First-principles data

Task: estimate the r²SCAN + spin-orbit coupling result for p-type transport in β-LiAsSe$_{2}$ (remark: The undoped crystal's own electrons and holes change the coefficient by 10 μV/K or more up to 10¹⁹ per cm³ at 900 K, and the second set's often at heavier doping and lower temperature too. Those values, of which some even have their sign reversed, hang on the gap, and on giving electrons and holes the same relaxation time. r2SCAN usually makes a gap too narrow. HSE06 gives these bands a gap of 1.21 eV).
Answer: Seebeck coefficient at 600 K (doping 1e+18 per cm³) 682 μV/K, Seebeck coefficient at 600 K (doping 1e+19 per cm³) 488 μV/K, Seebeck coefficient at 600 K (doping 1e+20 per cm³) 295 μV/K and Seebeck coefficient at 600 K (doping 1e+21 per cm³) 132 μV/K

Task: estimate the PET-OMAD-S+D3(BJ) (machine-learned potential) result for HfZrSe$_{10}$ [Amm2, No. 38].
Answer: bulk modulus 38 GPa

Task: estimate the r²SCAN shifted to the HSE06 gap result for LiCuF2 [R-3m].
Answer: onset of direct absorption at 1 per μm 4.82 eV, calculated onset above band gap 1.21 eV, onset of direct absorption at 10 per μm 4.86 eV, direct absorption at 589 nm 0.00 per μm and efficiency of an ideal solar cell 0.5 μm thick by direct absorption 0.0 %

Q: What does r²SCAN with HSE06 band edges give for interstitial H in antiperovskite Ca3SnO [Pm-3m] (in the growth that favours it most)?
A: The formation energy with Fermi level in mid gap is 1.51 eV.

Task: estimate the DFT-PBEsol result for B2 ScRh [Pm$\bar{3}$m, No. 221].
Answer: bulk modulus 154 GPa

Task: estimate the r²SCAN with HSE06 band edges result for C on O's site in Ba3ZnON2 [P4/mmm] (in the growth that favours it most) (remark: further charges may be stable).
Answer: formation energy with Fermi level in mid gap 4.45 eV

Task: estimate the r²SCAN+rVV10 result for a NiSi(001)/Ca$_{4}$Bi$_{2}$O(001) stack.
Answer: shortest distance across 2.72 Å and interface dipole 1.30 eV

Task: estimate the DFT-r2SCAN result for Sr2AlO4 [I4/mmm].
Answer: mean Bader basin volume (Sr) 15.9 Å³, mean Bader basin volume (Al) 3.1 Å³ and mean Bader basin volume (O) 13.8 Å³

Task: estimate the r²SCAN+rVV10 with HSE06 band edges result for I$_\text{Te}$ in sulvanite-type Cu$_{3}$VTe$_{4}$ [P$\bar{4}$3m, No. 215] (remark: further charges may be stable).
Answer: zero phonon line (electron capture at charge +1) 0.69 eV, relaxation energy (electron capture at charge +1) 0.10 eV, mean phonon energy (electron capture at charge +1) 18 meV and emission peak if radiative (electron capture at charge +1) 0.59 eV

Q: What does DFT-r2SCAN give for the (010) face of TiV$_{3}$O$_{8}$ [Cm, No. 8] (outermost layer TiV$_{3}$O$_{8}$, subsurface TiV$_{3}$O$_{8}$)?
A: The tensile surface stress averaged over directions is 2.0 N/m.

Task: estimate the optB86b-vdW result for Fe$_\text{Si}$ in Co$_{2}$Si [Pnma, No. 62] (25% Fe).
Answer: density of states within about 0.4 eV of the Fermi level 0.990 states/eV per atom, spin polarisation near the Fermi level -7.29 %, net spin moment of the cell 7.03 μB and largest spin moment on one atom 2.357 μB

Task: estimate the r²SCAN+rVV10 result for Rb$_{3}$Tl$_{2}$S$_{4}$ [C2/c, No. 15].
Answer: electrons per atom (filled shells, Rb 4p) 6.0, band centre from the Fermi level (filled shells, Rb 4p) -11.75 eV, electrons per atom (filled shells, Tl 6s) 1.3, band centre from the Fermi level (filled shells, Tl 6s) -6.72 eV, electrons per atom (filled shells, Tl 6p) 1.4 and electrons per atom (filled shells, S 3p) 4.9

Q: What does PET-OMat-S (machine-learned potential) give for SrVFeP$_{2}$ [I$\bar{4}$m2, No. 119]?
A: The formation energy is -0.8 eV/atom.

Q: What does DFT-r2SCAN give for ScHf$_{2}$Pt$_{3}$ [Pmmn, No. 59]?
A: The colour CIELAB (L*) is 73, the colour CIELAB (a*) is -1, the colour CIELAB (b*) is 18 and the colour CIELAB (C*) is 18.

Task: estimate the DFT-PBEsol result for Sr$_{2}$YAgSe$_{4}$ [P2/m, No. 10] (at 2 GPa) (remark: doubtful).
Answer: mean electronic relative permittivity 7.447 and long-wavelength refractive index (mean over directions) 2.729

Q: What does RPBE give for the (001) face of Hf$_{5}$TiC$_{6}$ [P4/mmm, No. 123]?
A: The adsorption energy of N by RPBE is 0.15 eV.

Q: What does PET-MAD-S 1.6 (machine-learned potential) give for AgAu$_{5}$Cd$_{2}$ [I4/mmm, No. 139] (remark: without LO-TO splitting)?
A: The highest zone-center phonon frequency is 148 cm-1.

Q: What does r²SCAN+rVV10 give for Rb$_{2}$K$_{2}$ZnP$_{2}$ [R$\bar{3}$m, No. 166]?
A: The energy above hull is 1 meV/atom, the cohesive energy is 2.26 eV/atom and the density is 2.51 g/cm³.

Task: estimate the r²SCAN+U shifted to the HSE06 gap result for BaYZn3CoO7 [Cmc21].
Answer: onset of direct absorption at 1 per μm 3.20 eV, calculated onset above band gap 0.33 eV, onset of direct absorption at 10 per μm 3.78 eV, direct absorption at 589 nm 0.00 per μm and efficiency of an ideal solar cell 0.5 μm thick by direct absorption 3.3 %

Q: What does DFT-HSE06 give for RbCuHfSe2S [Cmcm]?
A: The calculated least direct gap is 1.36 eV, the calculated band gap with spin-orbit coupling is 1.33 eV and the calculated least direct gap with spin-orbit coupling is 1.33 eV.

Task: estimate the WC result for TiCoGe [P6$_{3}$/mmc, No. 194] (on the lattice of MnCoGe).
Answer: density of states within about 0.2 eV of the Fermi level 0.822 states/eV per atom and largest spin moment on one atom 0.000 μB

Task: estimate the r²SCAN+rVV10 result for C$_{8}$H$_{11}$Cl$_{2}$CuN$_{2}$ [P$\bar{1}$, No. 2].
Answer: elastic constant (C45) -0.4 GPa, elastic constant (C46) -2.4 GPa and elastic constant (C56) -2.6 GPa

Task: estimate the RPA+ on r²SCAN's orbitals result for germanium interstitial migration in zincblende BN (neutral) (remark: this method missed its lab check).
Answer: migration barrier (in all three dimensions) 6.15 eV

Q: What does DFT-r2SCAN give for MgRh$_{2}$Sb [Fm$\bar{3}$m, No. 225]?
A: The states at the Fermi level is 0.54 per eV per atom.

Task: estimate the DFT-r2SCAN result for AgMgRhF$_{6}$ [P$\bar{3}$1c, No. 163] (at 600 K).
Answer: median free path (heat carriers) 3.7 nm, median speed (heat carriers) 1.7 km/s and median lifetime (heat carriers) 2.2 ps

Task: estimate the DFT-r2SCAN result for ScHf4N5 [I4/m].
Answer: percent change of axes for 1 percent of volume (a) 0.34 and percent change of axes for 1 percent of volume (c) 0.33

Task: estimate the DFT-r2SCAN result for Ti$_{3}$NbGe$_{2}$C$_{2}$ [P3m1, No. 156].
Answer: shear modulus 103 GPa, Young's modulus 258 GPa, Poisson ratio 0.26, density 6.23 g/cm³, hydrostatic bulk modulus 176 GPa and universal anisotropy index 0.30

Q: What does r²SCAN+rVV10 give for C$_{12}$H$_{14}$O$_{4}$S$_{3}$ [P$\bar{1}$, No. 2]?
A: The distance to the next valence band is 0.20 eV.

Task: estimate the DFT-r2SCAN result for neutral Va$_\text{Al}$ in YV$_{2}$Al$_{20}$ [Fd$\bar{3}$m, No. 227] (site 16c at 0 0 0, Al-rich).
Answer: formation energy 0.5 eV

Q: What does DFT-r2SCAN give for ScMgRh [I4mm]?
A: The field gradient Vzz (Sc) is 1.92 ×10²¹ V/m², the field gradient's asymmetry (Sc) is 0.00, the quadrupole coupling size (Sc) is 10.2 MHz, the highest NQR line (Sc) is 2.19 MHz, the field gradient Vzz (Mg) is 0.01 ×10²¹ V/m² and the field gradient Vzz (Rh) is -2.11 ×10²¹ V/m².

Q: What does r²SCAN+rVV10 give for SnSe2 [I-42d]?
A: The nearest neighbours (Sn–Se) is 2.55 Å.

Q: What does r²SCAN+U give for Ba$_{3}$Mn$_{2}$RuO$_{9}$ [R3m, No. 160]?
A: The electrons per atom (filled shells, Ba 5p) is 5.9, the band centre from the valence band top (filled shells, Ba 5p) is -12.23 eV, the electrons per atom (filled shells, Mn 3d) is 4.8, the band centre from the valence band top (filled shells, Mn 3d) is -5.24 eV, the electrons per atom (filled shells, Ru 4d) is 5.8 and the band centre from the valence band top (filled shells, Ru 4d) is -4.10 eV.